Compound & Functional & Unit cell volume [Å³] & Number of formula units Z \\
\hline
sphalerite TeZn & PET-OMAD-S (machine-learned potential) & 224.1 & 4 \\